With DFT (PBEsol), we obtain for ZrSSe (space group Pnma) a unit-cell volume of 222.4 Å³ and a number of formula units Z of 4.